Computed values

When RuCo2PdSi8 [Pmmm] is calculated with GGA-PBEsol, the unit cell volume (12 atoms) is 165.3 Å³. When Sr<sub>2</sub>BN<sub>2</sub>Cl [R-3m, no. 166] is calculated with GGA-PBE, the unit cell volume (hexagonal axes, 18 atoms) is 381.0 Å³.